Simulation summary

1. Cs4B9Se9 (space group P-1): r2SCAN + spin-orbit coupling VB spin splitting 0.00 meV, valence-band linear Rashba/Dresselhaus spin-splitting coefficient 0.00 eV Å, spin splitting ΔCB 0.00 meV, coefficient α of the linear-in-k spin splitting in the conduction band 0.00 eV Å
2. OsAgLi2Cl8 (space group P-1): r2SCAN+rVV10 mean Bader basin volume V_Bader of Li 3.8 Å3, mean Bader basin volume V_Bader of Ag 19.4 Å3, mean Bader basin volume V_Bader of Os 13.1 Å3, mean Bader basin volume V_Bader of Cl 28.6 Å3